First-principles data

Ba3La2Cr2Ti3O15 (Cmmm)
functional: DFT-HSE06
sizes of the largest moments within atomic spheres (Cr): 2.38 μB

CuAlF5 (Immm)
functional: DFT-HSE06
sizes of the largest moments within atomic spheres (Cu): 0.84 μB

CaCuF4 (I4/mcm)
functional: DFT-HSE06
sizes of the largest moments within atomic spheres (Cu): 0.82 μB

AgPb(CO3)2 (C2/c)
functional: DFT-HSE06
sizes of the largest moments within atomic spheres (Ag): 0.48 μB

KNa2BaFeTi3Si4O18 (P1)
functional: DFT-HSE06
sizes of the largest moments within atomic spheres (Fe): 3.94 μB
sizes of the largest moments within atomic spheres (O): 0.17 μB

CoHfCl6 (C2/c)
functional: DFT-HSE06
sizes of the largest moments within atomic spheres (Co): 2.68 μB

Fe4OF7 (Cmc21)
functional: DFT-HSE06
sizes of the largest moments within atomic spheres (Fe): 3.90 μB
sizes of the largest moments within atomic spheres (O): 0.12 μB

Ac4Al3VO12 (Im-3m)
functional: DFT-HSE06
sizes of the largest moments within atomic spheres (V): 1.51 μB